CuMn5Se8 in F-43m was studied in r2SCAN, where its formation energy equals -0.72 eV/atom.
Within r2SCAN, Hf2Ir3Al in P63/mmc is found to have a CIELAB lightness of 78, an a* of 4, a yellowness (b*) of 1 and a CIELAB chroma of 4.
Ba2TeSe5 in Cm was studied in HSE06 + SOC, where its Seebeck coefficient along the maximum-conductivity direction at zero doping and T = 600 K equals -64 μV K⁻¹, its Seebeck coefficient along the maximum-conductivity direction at zero doping and T = 900 K equals -105 μV K⁻¹, its intrinsic thermopower along the second most conductive direction at 600 K equals -68 μV K⁻¹, its intrinsic thermopower along the second most conductive direction at 900 K equals -139 μV K⁻¹, its thermopower S at 600 K (undoped, direction of third-highest electrical conductivity) equals -397 μV K⁻¹ and its thermopower S at 900 K (undoped, direction of third-highest electrical conductivity) equals -206 μV K⁻¹.
Within r²SCAN+rVV10, C20H24Br2N8O6S2 in P-1 is found to have an average electron effective mass of 17.00 m₀.
Within HSE06, AcUPu2O8 in Pmmm is found to have a calculated smallest direct band-gap energy Eg,dir of 1.45 eV.
Within r²SCAN+U, BaWF6 in C2/m is found to have an EFG Vzz (Ba) of -9.11 ×10²¹ V/m², an EFG asymmetry parameter η at the Ba site of 0.11, a size of the Ba NMR quadrupolar coupling CQ of 52.0 MHz, a highest Ba NQR frequency of 26.0 MHz, an EFG Vzz (W) of -17.2 ×10²¹ V/m² and an EFG asymmetry parameter η at the W site of 0.63.
Within DD-r²SCANH with spin-orbit coupling, SrScAlTiO6 in P21 is found to have a bandgap difference (lowest direct − fundamental, DD-r2SCANH) of 0.00 eV.
Within r²SCAN+rVV10, K2NaTlBr6 in P21/c is found to have an EFG Vzz (K) of -0.66 ×10²¹ V/m², an EFG asymmetry parameter η at the K site of 0.32, a size of the K NMR quadrupolar coupling CQ of 0.959 MHz, a highest K NQR frequency of 0.488 MHz, an EFG Vzz (Na) of 0.194 ×10²¹ V/m² and an EFG asymmetry parameter η at the Na site of 0.48.
Within HSE06, F on O's site next to a vacancy of Al in alpha-Al2O3 in R-3c (remark: the host may rearrange around F_O–v_Al(+1)) is found to have a defect magnetic moment μ in the q = +1 state of 1 μB.
Within r2SCAN, YPd5In2 in I4/mmm is found to have a single-crystal elastic constant C11 of 183 GPa, a single-crystal elastic constant C12 of 96.9 GPa, a single-crystal elastic constant C13 of 117 GPa, a single-crystal elastic constant C33 of 177 GPa, a single-crystal elastic constant C44 of 72.0 GPa and a single-crystal elastic constant C66 of 54.9 GPa.
Within PBEsol+U, delafossite ScCuO2 in R-3m (+3% biaxial strain in the (0001) plane) is found to have an E(ε) − E(0) of 15.04 meV per atom and an average in-plane normal stress (+ tensile, − compressive) of 6.376 GPa.
Within HSE06, CsIrSe2 in P63/mmc is found to have a calculated energy gap of 1.93 eV.
Within HSE06, Tl2BiNpO8 in Cmmm is found to have a calculated energy gap of 0.48 eV.
Within HSE06, amorphous Si–Mg–Y–O–N (31.9 at.% Si, 5.5 at.% Mg, 2 at.% Y, 36.9 at.% O and 23.6 at.% N) (remark: a learned potential made the glass) is found to have a calculated electronic gap counting tail states of 4.785 eV.
Within r²SCAN+U, MgZnCoF6 in P-31c (at 300 K) is found to have a phonon frequency at 50% of cumulative κ_lat (grain size 100 nm) of 91 cm^-1 and a phonon frequency at 90% of cumulative κ_lat (grain size 100 nm) of 258 cm^-1.
Within HSE06, Sr2CoZnO2Se2 in P3m1 (-1.5% uniaxial strain along [11-20]) (remark: not the ground state) is found to have a mean ε_trans of 0.477 %.
MoWSi4 in P4/nmm (+1% biaxial strain in the (001) plane) was studied in PBEsol, where its mean density of states in a window of roughly ±0.4 eV centred on EF equals 0.114 states/eV per atom, its E(ε) − E(0) equals 4.096 meV per atom and its average in-plane normal stress (+ tensile, − compressive) equals 5.006 GPa.
Within r²SCAN with HSE06 band edges, a Ta monovacancy in wolframite indium tantalate in P2/c (in the growth that favours it most) (remark: further charges may be stable) is found to have a formation energy in the -3 charge state with the Fermi level at the valence band maximum of 15.54 eV, a formation energy in the -4 charge state with the Fermi level at the valence band maximum of 18.10 eV and a formation energy in the -5 charge state with the Fermi level at the valence band maximum of 21.13 eV.
Within r2SCAN, MoFe3Si2 in P4/mmm (+0.8% uniaxial strain along [001]) is found to have a mean ε_trans of -0.229 %.
Within PBEsol, Nb2WMo3 in Cmm2 is found to have a frequency of the lowest Γ-point optical mode (negative values denote imaginary frequencies) of 66.73 cm^-1, an electron-phonon coupling constant λ of 0.323 and an electron mean free path λ (300 K) of 12.40 nm.
Within PET-OMAD-S (machine-learned potential), Ga4Al3P2As5 in Imm2 is found to have a formation energy of -0.38 eV/atom.
Within HSE06, MgCdPbZnSe4 in I-4 is found to have a calculated energy gap of 1.94 eV.
Within r2SCAN, Mg2Ti4CN in P-3m1 is found to have a single-crystal elastic constant C11 of 259 GPa, a single-crystal elastic constant C12 of 70.7 GPa, a single-crystal elastic constant C13 of 31.0 GPa, a single-crystal elastic constant C33 of 211 GPa, a single-crystal elastic constant C44 of 41.7 GPa and a single-crystal elastic constant C14 of 3.6 GPa.
Within r2SCAN, Ru5Ir in P-62m is found to have a per-atom electron population of the occupied Ru(4d) states of 7.1, an occupied Ru 4d band centre relative to EF of -3.35 eV, a per-atom electron population of the occupied Ir(5d) states of 7.8 and an occupied Ir 5d band centre relative to EF of -4.04 eV.
Within r2SCAN, Pd5TeSe8 in Cm is found to have a shortest Pd–Se distance of 2.48 Å and a shortest Te–Se distance of 2.69 Å.
HfIr3 (110)/ScAlN2 (110) [wurtzite (10-10)] was studied in r²SCAN+rVV10 with HSE06 band edges (remark: this method failed a lab check: a barrier's change between two metals on one substrate), where its Schottky barrier Φn equals 2.14 eV and its Schottky barrier Φp equals 2.07 eV.
Within r²SCAN+U, MnScIrO6 in P-31c (at 300 K) (remark: metallic, and in good metals electrons carry most of the heat; the lattice part leaves out scattering by electrons, so may be too high) is found to have an a-axis lattice thermal conductivity of 7.5 W/m·K, a lattice thermal conductivity along [010] of 7.5 W/m·K and a LTC along the c-axis of 6.1 W/m·K.
Sr3Rh6As5 in Pmmn was studied in r2SCAN, where its Fermi-level density of states equals 0.41 per eV per atom.
Within r²SCAN with HSE06 band edges, a F-for-S substitution in AgInS2 (silver indium sulfide) in R-3m (in the growth that favours it most) is found to have a formation energy in the +1 charge state with the Fermi level at the valence band maximum of -0.33 eV and a formation energy in the 0 charge state with the Fermi level at the valence band maximum of 0.56 eV.
The (1-10) surface of C11H10Cl2CuIN2S2 in P-1 (ending in H over HI) was studied in r²SCAN+rVV10, where its azimuthally averaged tensile surface stress equals 0.0 N/m.
An In-for-Sn substitution in SrSn2Cl6·5H2O in C2/c (in equilibrium with the phases into which the crystal would decompose) was studied in r²SCAN+rVV10 with HSE06 band edges, where its formation energy in the +1 charge state with the Fermi level at the valence band maximum equals -1.06 eV, its formation energy in the 0 charge state with the Fermi level at the valence band maximum equals 1.32 eV and its formation energy in the -1 charge state with the Fermi level at the valence band maximum equals 3.24 eV.
NiPd4Ag2 in Cmmm was studied in r2SCAN, where its nickel 3d density of states at the Fermi energy per eV per nickel atom equals 0.91, its palladium 4d density of states at the Fermi energy per eV per palladium atom equals 0.51 and its silver 4d density of states at the Fermi energy per eV per silver atom equals 0.038.